At the HSE06+D3 level, CuFeS2 (copper iron sulfide) (I-42d, No. 122) (remark: D3 may have made this false) shows a unit cell volume (Z = 4) of 285.1 Å³. According to HSE, AgAuCuSbTe4 (P222, No. 16) has a unit cell volume (8 atoms) of 217.3 Å³. According to vdW-DF2, skutterudite LaRu4Sb12 has a unit cell volume (Z = 2) of 922.1 Å³. At the r2SCAN+SOC level, Zr2VW3 (P4/mmm, No. 123) shows a unit cell volume (6 atoms) of 104.0 Å³. At the HSE level, Pb7S5Se2 (C2/m, No. 12) shows a unit cell volume of 766.1 Å³ and a number of formula units Z of 2. According to PBE+D3(BJ), CuInP2Se6 (CIPSe) (P-31c, No. 163) has a unit cell volume of 452.9 Å³, a number of atoms in the cell of 20 and a volume per atom of 22.64 Å³. According to r²SCAN, Fe8Rh3Pd (Immm, No. 71) has a unit cell volume (24 atoms) of 311.0 Å³. According to r²SCAN, CuAg8 (I4/mmm) has a unit cell volume of 299.7 Å³, a number of formula units Z of 2 and a volume per atom of 16.65 Å³. At the r2SCAN+rVV10 level, Zn11P6S2 (I-43m, No. 217) shows a unit cell volume of 1380 Å³, a number of formula units Z of 4 and a volume per atom of 18.16 Å³. At the MACE-MPA-0 (machine-learned potential) level, MgPtIn4 (I4/mcm) shows a unit cell volume of 540.6 Å³, a number of formula units Z of 4 and a volume per atom of 22.52 Å³. According to SevenNet-0 (machine-learned potential), Ti2Cu2Co2ZnAl (P-4m2, No. 115) has a unit cell volume of 101.9 Å³, a number of atoms in the cell of 8 and a volume per atom of 12.74 Å³. At the r²SCAN level, SrAuAg2 (R3m, No. 160) shows a unit cell volume (hexagonal axes) of 295.4 Å³, a number of atoms in the cell of 12 and a volume per atom of 24.61 Å³. According to MACE-MPA-0 (machine-learned potential), NbMo4 (I4/mmm, No. 139) has a unit cell volume of 165.2 Å³, a number of atoms in the cell of 10 and a volume per atom of 16.52 Å³. At the r²SCAN level, HfZr2O3 (P-31m, No. 162) shows a unit cell volume of 151.3 Å³ and a number of atoms in the cell of 12. At the rVV10 level, TlCl2Br (Cm, No. 8) shows a unit cell volume of 480.9 Å³ and a number of formula units Z of 4. According to WC, CaCu2Al (R-3m, No. 166) has a unit cell volume (hexagonal axes, 12 atoms) of 227.4 Å³.